First-principles data

crystal, space group, functional, result
NaZn(CO3)2, R-3, r2SCAN meta-GGA, energy above hull (E_hull) 57 meV/atom; cohesive energy (E_coh) 4.99 eV atom⁻¹; electronic density of states at the Fermi level N(E_F) 0.22 per eV per atom; bare linear specific-heat coefficient γ_b 5.2 mJ/(mol K²); density ρ 3.26 g/cm^3
intermetallic Ca3Pd4In4, "Immm, No. 71", r2SCAN meta-GGA, energy above hull (E_hull) 36 meV/atom; cohesive energy (E_coh) 3.64 eV atom⁻¹; electronic density of states at the Fermi level N(E_F) 0.43 per eV per atom; bare linear specific-heat coefficient γ_b 11.2 mJ/(mol K²); density ρ 6.79 g/cm^3
Li4IrCuGe2 (lithium iridium copper germanide), "P-4m2, No. 115", r2SCAN meta-GGA, energy above hull (E_hull) 26 meV/atom; cohesive energy (E_coh) 3.52 eV atom⁻¹; electronic density of states at the Fermi level N(E_F) 0.33 per eV per atom; bare linear specific-heat coefficient γ_b 6.16 mJ/(mol K²); density ρ 6.84 g/cm^3; formation energy per atom including spin-orbit coupling -0.382 eV atom⁻¹
BaPdAs (barium palladium arsenide), "I4_1md, No. 109", r2SCAN+rVV10, energy above hull (E_hull) 14 meV/atom; cohesive energy (E_coh) 4.30 eV atom⁻¹; electronic density of states at the Fermi level N(E_F) 0.54 per eV per atom; bare linear specific-heat coefficient γ_b 3.81 mJ/(mol K²); density ρ 6.95 g/cm^3